rhombohedral CdHgAsI in R3m / PBE / unit-cell volume (hexagonal axes): 424.6 Å³ / number of atoms in the cell: 12
Pd3In2Ge in P6/mmm / MACE-MPA-0 (machine-learned potential) / unit-cell volume: 121.7 Å³ / number of formula units Z: 1
orthorhombic BaGaF$_{5}$ in P2$_{1}$2$_{1}$2$_{1}$ / r2SCAN / unit-cell volume: 390.0 Å³ / number of atoms in the cell: 28
AsGaS4Zn4 in I-4 / r2SCAN / unit-cell volume: 407.4 Å³ / number of formula units Z: 2
PbU2O4Cl4 in C2/m / r²SCAN+rVV10 / unit-cell volume (Z = 4): 958.3 Å³
orthorhombic Pd$_{3}$Cu in Pmm2 / PET-OMAD-S (machine-learned potential) / unit-cell volume: 55.54 Å³ / number of formula units Z: 1
orthorhombic Lu$_{2}$GeO$_{5}$ in Cmc2$_{1}$ / HSE06 / unit-cell volume: 419.5 Å³ / number of formula units Z: 4
spinel CdGa2O4 in Fd-3m / r2SCAN / unit-cell volume (Z = 8): 639.0 Å³ / volume per atom: 11.41 Å³
orthorhombic Ti$_{2}$PdSiGe in Pmc2$_{1}$ / r2SCAN / unit-cell volume (Z = 2): 152.1 Å³
orthorhombic Y$_{3}$In in Immm / r2SCAN / unit-cell volume: 239.1 Å³ / number of atoms in the cell: 8
Zn6S2Se3Te in P3m1 / r2SCAN / unit-cell volume (12 atoms): 271.0 Å³
Sn2Ge3Se5 in C2/m / PBE / unit-cell volume: 496.8 Å³ / number of formula units Z: 2 / volume per atom: 24.84 Å³